Calculated properties

According to r2SCAN+rVV10, the (0001) surface of zirconium molybdenum oxide ZrMo$_{2}$O$_{8}$ in P$\bar{3}$1c (terminated by 3 O over 3 Mo, from the bulk band edges) has a valence band maximum below the vacuum level of 9.12 eV.
According to HSE06, the (110) surface of rubidium manganese oxide Rb$_{2}$Mn$_{3}$O$_{4}$ in C2/c (terminated by Rb over O, from the bulk band edges) has a valence band maximum below the vacuum level of 2.39 eV.
At the r²SCAN level, the (001) surface of lanthanum niobium oxide La$_{3}$NbO$_{7}$ in Cmcm (terminated by La$_{2}$O$_{3}$ over 2 O, from the bulk band edges) shows a valence band maximum below the vacuum level of 4.27 eV.
At the HSE06 level, the (01$\bar{1}$1) Sr$_{3}$MnSi$_{2}$O$_{8}$ surface in P$\bar{3}$m1 (terminated by half a layer of Sr over O, from the bulk band edges) shows a valence band maximum below the vacuum level of 3.90 eV.
According to LDA, the (11$\bar{2}$0) NaBC surface in P6$_{3}$/mmc (5.6 Å thin film) has a valence band maximum below the vacuum level of 3.23 eV.
At the r²SCAN level, the (100) surface of terbium nitride TbN in Fm$\bar{3}$m (terminated by TbN over TbN, from the bulk band edges) (remark: 4f levels left out) shows a valence band maximum below the vacuum level of 3.37 eV.
According to HSE06, the (103) surface of silver indium gallium selenide Ag$_{3}$InGa$_{2}$Se$_{6}$ in I$\bar{4}$ (terminated by 3 Se over In$_{2}$Ga, from the bulk band edges) has a valence band maximum below the vacuum level of 6.03 eV.
According to HSE06, the (100) surface of Sr2HfGeO6 in P4/mmm (ending in Sr2O2 over HfGeO4, from the bulk band edges) has a valence band maximum below the vacuum level of 5.03 eV.